First-principles data

Crystal & Symmetry & Case & Functional & Result \\
\hline
KAuBr$_4$ & P2$_1$/c, monoclinic & - & r2SCAN+rVV10 & elastic tensor component C$_{11}$ 20.3 GPa; elastic tensor component C$_{12}$ 13.1 GPa; elastic tensor component C$_{13}$ 9.0 GPa; elastic tensor component C$_{22}$ 25.6 GPa; elastic tensor component C$_{23}$ 9.8 GPa; elastic tensor component C$_{33}$ 33.0 GPa \\
HfNi$_4$P$_2$(211) surface & P4$_2$/mnm, tetragonal & Ni termination above NiP & r²SCAN & WF 4.6 eV \\
Sr$_3$AgBiO$_6$ & R$\bar{3}$c, rhombohedral & 300 K & r²SCAN & median mean free path (MFP) of heat-conducting phonons 11 nm; median group speed of heat-conducting phonon modes 2.1 km/s; median phonon lifetime (heat-carrying modes) 3.6 ps \\
CsDySiS4 & P212121 & - & r2SCAN+rVV10 and r2SCAN & frequency of the strongest Raman-active phonon 407 cm⁻¹; area % of the strongest Raman peak 38; Raman efficiency of the strongest peak 330 ×10⁻⁹ per cm per sr; spectrally integrated Raman efficiency (all bands) 870 ×10⁻⁹ per cm per sr; average electronic dielectric constant 4.33 \\